Computed values

crystal  symmetry  system  method  theoretical band gap at the surface [eV]
Ag2CrO2(PO4)  C2/m  (20-1) facet, outermost layer 2 Ag, subsurface O  DFT (r2SCAN)  0.41